We ran r²SCAN+rVV10 on NaCeSe4 (No. 125) and found that its 300 K effective density of valence-band states NV is 1.7e+20 per cm³, its energy offset ΔE to the next same-spin valence band is 0.00 eV and its absolute VBM↑–VBM↓ separation is 0.45 eV.
We ran r²SCAN+U on YScCr2O8 (No. 22) and found that its 300 K effective density of valence-band states NV is 2e+20 per cm³, its energy offset ΔE to the next same-spin valence band is 0.02 eV and its absolute VBM↑–VBM↓ separation is 2.07 eV.
We ran r²SCAN+U on Yb2Be2NiSi2O10 (No. 14) and found that its 300 K effective density of valence-band states NV is 3.4e+20 per cm³, its energy offset ΔE to the next same-spin valence band is 0.00 eV and its absolute VBM↑–VBM↓ separation is 0.61 eV.
We ran r²SCAN+U on Zn2NiTa2O8 (No. 15) and found that its 300 K effective density of valence-band states NV is 1.2e+20 per cm³, its energy offset ΔE to the next same-spin valence band is 0.00 eV and its absolute VBM↑–VBM↓ separation is 0.25 eV.
When EuSn3I8 (No. 166) is calculated with r²SCAN+rVV10, the 300 K effective density of valence-band states NV is 3.6e+20 per cm³, the energy offset ΔE to the next same-spin valence band is 0.00 eV and the absolute VBM↑–VBM↓ separation is 1.67 eV.
When Ba2PuHfN4 (No. 99) is calculated with r²SCAN, the 300 K effective density of valence-band states NV is 2.5e+20 per cm³, the energy offset ΔE to the next same-spin valence band is 0.58 eV and the absolute VBM↑–VBM↓ separation is 1.06 eV.
When Rb5GdO4 (No. 59) is calculated with r²SCAN+rVV10, the 300 K effective density of valence-band states NV is 3.5e+20 per cm³, the energy offset ΔE to the next same-spin valence band is 0.00 eV and the absolute VBM↑–VBM↓ separation is 0.02 eV.
We ran r²SCAN on NaLiRuF6 (No. 15) and found that its 300 K effective density of valence-band states NV is 2.2e+21 per cm³, its energy offset ΔE to the next same-spin valence band is 0.00 eV and its absolute VBM↑–VBM↓ separation is 0.71 eV.
When Li4AlCrO6 (C2) is calculated with r²SCAN+U, the 300 K effective density of valence-band states NV is 1.3e+20 per cm³, the energy offset ΔE to the next same-spin valence band is 0.77 eV and the absolute VBM↑–VBM↓ separation is 0.68 eV.
We ran HSE06 on MgV8O20 (Pm) and found that its 300 K effective density of valence-band states NV is 2.1e+20 per cm³.
We ran r²SCAN+U on TlGaUBr6 (No. 163) and found that its 300 K effective density of valence-band states NV is 1.3e+19 per cm³, its energy offset ΔE to the next same-spin valence band is 0.17 eV and its absolute VBM↑–VBM↓ separation is 0.36 eV.
When MnH2Cl6 (C2/c) is calculated with r²SCAN+U+rVV10, the 300 K effective density of valence-band states NV is 1.1e+20 per cm³, the energy offset ΔE to the next same-spin valence band is 0.09 eV and the absolute VBM↑–VBM↓ separation is 0.03 eV.